Mg10ZnAs (Amm2) / SevenNet-l3i5 (machine-learned potential) (remark: doubtful: it relaxed to a cell whose proportions differ from the given one's by over 8%) / unit cell volume (24 atoms): 517.8 Å³
ScPd3Sn (Cmcm) / DFT-r2SCAN / unit cell volume: 338.2 Å³ / number of atoms in the cell: 20
Hf3Rh2PdGaAl2 (Amm2) / PET-MAD-S 1.6 (machine-learned potential) / unit cell volume (Z = 2): 302.4 Å³
ordered Si0.375Ge0.625 (P1) / DFT-PBEsol / unit cell volume: 158.3 Å³ / number of atoms in the cell: 8